First-principles data

Crystal & Symmetry & Functional & Remark & Result & expt. \\
\hline
pyrite-type zinc diselenide & #205 & DFT (r2SCAN) & - & density 5.91 g/cm³; energy above competing phases 135 meV/atom; cohesive energy 2.61 eV/atom & - \\
Cu₈Si & #63 & r2SCAN+rVV10 & - & density 8.71 g/cm³; energy above competing phases 8 meV/atom; cohesive energy 4.25 eV/atom; states at Fermi level 0.25 per eV per atom & - \\
Hf₄NiP & #97 & DFT (r2SCAN) & - & density 12.54 g/cm³; energy above competing phases 20 meV/atom; cohesive energy 6.30 eV/atom; states at Fermi level 0.93 per eV per atom & - \\
niobium(IV) selenide & #187 & r2SCAN+rVV10 & elastically unstable & density 5.68 g/cm³ & NbSe2 (hexagonal, P63/mmc): density 6.3 g/cm³ (298 K) \\
AlCO₂N & #15 & DFT (r2SCAN) & - & density 2.99 g/cm³; energy above competing phases 341 meV/atom; cohesive energy 5.86 eV/atom & - \\
Sn₁₅In₁₀.₆Ga₈.₄Zr₂.₆O₆₃.₅ glass & - & r2SCAN+rVV10 & a learned potential made the glass & density 6.340 g/cm³; Young's modulus 122.012 GPa; mean coordination of the cations 5.539; mean bond length 2.066 Å; formation energy -1.954 eV/atom & - \\
LaNi₂Au₃Sb₄ & #6 & r2SCAN+rVV10 & - & density 10.64 g/cm³; energy above competing phases 95 meV/atom; cohesive energy 4.05 eV/atom; states at Fermi level 0.37 per eV per atom & - \\
Hf₂₁HgGe₂C₁₄Sb₁₂ & #148 & DFT (r2SCAN) & - & density 8.82 g/cm³; cohesive energy 6.35 eV/atom; states at Fermi level 0.162 per eV per atom & - \\